r2SCAN with spin–orbit coupling run on YBiO₄ [C2/c] (remark: The undoped crystal's own electrons and holes change the coefficient by 10 μV/K or more up to 10¹⁸ per cm³ at 900 K, and the second set's often at heavier doping and lower temperature too. Those values hang on the gap, and on giving electrons and holes the same relaxation time. r2SCAN usually makes a gap too narrow. HSE06 gives these bands a gap of 2.27 eV) finished: undoped conductivity over relaxation time (best conducting, 900 K) = 0.0054 ×10¹⁸ per Ω m s, undoped conductivity over relaxation time (second, 900 K) = 0.0039 ×10¹⁸ per Ω m s, undoped conductivity over relaxation time (third, 900 K) = 0.0038 ×10¹⁸ per Ω m s